First-principles data

Within r²SCAN+U shifted to the HSE06 gap, monazite CrLaO4 is found to have a zero-frequency electronic refractive index of 2.12, an ε_∞ of 4.51, a real part of the complex refractive index at 589 nm of 2.26, a static electronic birefringence of 0.143, a double refraction for 589 nm light of 0.178 and a photon energy hν at the 1 per micron onset of direct absorption of 2.40 eV.
Within r²SCAN+rVV10, NaF(100) on top of cubic CdSe(110) is found to have a work of separation of 0.216 J/m², a shortest interatomic distance across the interface of 2.39 Å and an interfacial dipole of -1.84 eV.